Calculated properties

Na4Cu(P3O9)2·4H2O [P-1]; r2SCAN shifted to the HSE06 gap; n(589 nm) at 52° from the b axis 1.49; n(589 nm) at 41° from the b axis 1.50; refractive index at 28° from [001] at a wavelength of 589 nm 1.52
Na3HPo [Pm-3m]; r2SCAN; enthalpy of formation -0.71 eV/atom
NdAgAs2 [Pnma]; r2SCAN; single-crystal elastic constant C44 63.4 GPa; single-crystal elastic constant C55 43.8 GPa; single-crystal elastic constant C66 43.9 GPa
YTi2Sn [Cmcm]; r2SCAN; Y 4d PDOS at EF (states/eV/Y atom) 0.65; Ti 3d PDOS at EF (states/eV/Ti atom) 0.47; Sn 5s PDOS at EF (states/eV/Sn atom) 0.004; Sn 5p PDOS at EF (states/eV/Sn atom) 0.16
Ta10Ga6N [P-31m]; r2SCAN; maximum phonon wavenumber 487 cm⁻¹; ⟨ωph⟩ 182 cm⁻¹; Debye temperature from the mean lattice vibrational frequency 350 K; width of the widest forbidden frequency range between phonon bands 177 cm⁻¹; zero-point energy correction 33.9 meV per atom; cV(298 K) 0.175 kJ/(kg K)
Pb2InNbO6 (lead indium niobate) [Fm-3m]; MS2; enthalpy of formation -1.81 eV/atom
BaCo2Ga6Al3 [P6/mmm]; r2SCAN; Re εr at 633 nm wavelength 4.5; dielectric loss factor ε″ at 633 nm wavelength 37
CsCd(NO2)3 (cesium cadmium nitrite) [R3]; r2SCAN; static dielectric constant 6.1
NaTi2BrCl8 [P21/m]; r2SCAN+U+rVV10; enthalpy of formation -1.73 eV/atom
Ba2Ta2O7 [Cmcm]; r2SCAN; position of the strongest infrared absorption band 157 cm⁻¹; absolute infrared intensity of the most intense band 2866 km/mol; total infrared absorption intensity 14311 km/mol; highest polar LO phonon frequency 869 cm⁻¹
TiCoGe [P-62m], -3.6% [11-20] uniaxial strain; LDA; net spin moment 0.00 Bohr magnetons per atom
MnSn2F6 [P-3m1]; r2SCAN+U+rVV10; effective density of states in the valence band at 300 K 1.9e+20 cm^-3; E(VB) − E(VB−1) in the spin channel of the valence-band maximum 0.04 eV; splitting between the highest spin-up and highest spin-down valence states 0.79 eV
tetragonal WO3 (001) on an orthorhombic Ba3GeO (010) substrate; r2SCAN+rVV10 with HSE06 band edges; valence band step from Ba3GeO to WO3 -2.70 eV; conduction band step from Ba3GeO to WO3 -1.62 eV
Ca2Cu7Al3 [P2/m]; r2SCAN; room-temperature resistivity 11.6 uOhm cm
cubic gallium phosphide, tin substituting for gallium; HSE06 (remark: further charges may be stable); (0/+) thermodynamic transition level above the valence band edge 2.23 eV; (0/+) thermodynamic transition level below the conduction band edge 0.03 eV; vs lab value: GaP (F-43m): defect level below the conduction band = 0.072 eV (for Sn, donor); GaP (zincblende, F-43m): defect level below the conduction band = 65 meV (for Sn, donor)
Nb3NiAl3Si2 [P-62m]; r2SCAN; CIELAB lightness L* 74; redness (a*) 11; colour coordinate b* -5; C*ab 12